First-principles data

Q: What does DFT (r2SCAN) give for CePrSbO2 (I4mm)?
A: The total magnetization excluding the 4f moments of praseodymium is 0.00 μB per formula unit.